Computed values

Task: estimate the r2SCAN+rVV10 result for monoclinic PbB2S2OF2 (#8) (remark: doubtful: the cell and its end members may not have kept one structure).
Answer: formation energy referenced to the P31m phases of PbB2O3F2 and PbB2S3F2 58.50 meV per atom